Calculated properties

Q: What does r2SCAN meta-GGA give for Y6Ga2O in P21/c?
A: The hull distance is 50 meV atom⁻¹, the cohesive energy is 4.72 eV/atom, the DOS(E_F) is 0.41 per eV per atom, the unenhanced Sommerfeld coefficient γ is 8.82 mJ/(mol K²) and the volumetric mass density is 5.10 g/cm3.

Q: What does r²SCAN+rVV10 give for PuCdBiSb in Pmmm?
A: The hull distance is 7 meV atom⁻¹, the cohesive energy is 3.08 eV/atom, the DOS(E_F) is 0.85 per eV per atom, the unenhanced Sommerfeld coefficient γ is 8.00 mJ/(mol K²), the volumetric mass density is 11 g/cm3 and the formation enthalpy with spin-orbit coupling is -0.457 eV/atom.

Q: What does r2SCAN meta-GGA give for scandium tantalum oxide (ScTa2O6) in P321, no. 150?
A: The hull distance is 101 meV atom⁻¹, the cohesive energy is 7.29 eV/atom, the DOS(E_F) is 0.33 per eV per atom, the unenhanced Sommerfeld coefficient γ is 7.02 mJ/(mol K²), the volumetric mass density is 8.05 g/cm3 and the formation enthalpy with spin-orbit coupling is -3.183 eV/atom.

Q: What does r2SCAN meta-GGA give for the Ba-Au-In-Sn compound BaAu2InSn in I-4m2, no. 119?
A: The hull distance is 29 meV atom⁻¹, the cohesive energy is 3.54 eV/atom, the DOS(E_F) is 0.45 per eV per atom, the unenhanced Sommerfeld coefficient γ is 5.35 mJ/(mol K²), the volumetric mass density is 9.67 g/cm3 and the formation enthalpy with spin-orbit coupling is -0.635 eV/atom.

Q: What does r2SCAN meta-GGA give for zirconium tantalum carbide (Zr4Ta2C5) in C2/m, no. 12?
A: The hull distance is 0.0 meV atom⁻¹, the cohesive energy is 7.90 eV/atom, the DOS(E_F) is 0.25 per eV per atom, the unenhanced Sommerfeld coefficient γ is 6.6 mJ/(mol K²), the volumetric mass density is 8.83 g/cm3 and the formation enthalpy with spin-orbit coupling is -0.921 eV/atom.

Q: What does r2SCAN meta-GGA give for the Mg-In-Ga compound Mg4InGa3 in P4/mmm, no. 123?
A: The hull distance is 64 meV atom⁻¹, the cohesive energy is 2.32 eV/atom, the DOS(E_F) is 0.29 per eV per atom, the unenhanced Sommerfeld coefficient γ is 5.52 mJ/(mol K²) and the volumetric mass density is 4.41 g/cm3.

Q: What does r2SCAN meta-GGA give for the Sc-Zr-Cu-Sn compound ScZrCu2Sn2 in P3m1, no. 156?
A: The hull distance is 20 meV atom⁻¹, the cohesive energy is 4.50 eV/atom, the DOS(E_F) is 0.43 per eV per atom, the unenhanced Sommerfeld coefficient γ is 6.12 mJ/(mol K²), the volumetric mass density is 7.33 g/cm3 and the formation enthalpy with spin-orbit coupling is -0.500 eV/atom.

Q: What does r²SCAN+rVV10 give for orthorhombic palladium diselenide (PdSe2) in Pbca, no. 61?
A: The hull distance is 9 meV atom⁻¹, the cohesive energy is 3.60 eV/atom, the DOS(E_F) is 0.04 per eV per atom, the unenhanced Sommerfeld coefficient γ is 0.30 mJ/(mol K²) and the volumetric mass density is 6.69 g/cm3.
Experimentally, it has a density of 6.77 g/cm³ (distorted pyrite-type orthorhombic).

Q: What does r2SCAN meta-GGA give for NaNi4S2 in Cmmm?
A: The hull distance is 31 meV atom⁻¹, the cohesive energy is 4.13 eV/atom, the DOS(E_F) is 0.45 per eV per atom, the unenhanced Sommerfeld coefficient γ is 7.35 mJ/(mol K²) and the volumetric mass density is 5.34 g/cm3.

Task: estimate the r2SCAN meta-GGA result for the La-Pt-Ga-Al compound La2Pt3GaAl4 in P-4m2, no. 115.
Answer: hull distance 34 meV atom⁻¹, cohesive energy 5.28 eV/atom, DOS(E_F) 0.63 per eV per atom, unenhanced Sommerfeld coefficient γ 14.8 mJ/(mol K²), volumetric mass density 8.76 g/cm3 and formation enthalpy with spin-orbit coupling -1.060 eV/atom

Q: What does r²SCAN+rVV10 give for indium telluride (In5Te6) in C2/m, no. 12?
A: The hull distance is 26 meV atom⁻¹, the cohesive energy is 2.97 eV/atom, the DOS(E_F) is 0.25 per eV per atom, the unenhanced Sommerfeld coefficient γ is 6.5 mJ/(mol K²), the volumetric mass density is 6.65 g/cm3 and the formation enthalpy with spin-orbit coupling is -0.400 eV/atom.

Task: estimate the r2SCAN meta-GGA result for the Ag-Au-Bi compound AgAu4Bi in P6/mmm, no. 191.
Answer: hull distance 109 meV atom⁻¹, cohesive energy 3.08 eV/atom, DOS(E_F) 0.33 per eV per atom, unenhanced Sommerfeld coefficient γ 4.68 mJ/(mol K²), volumetric mass density 15.46 g/cm3 and formation enthalpy with spin-orbit coupling 0.110 eV/atom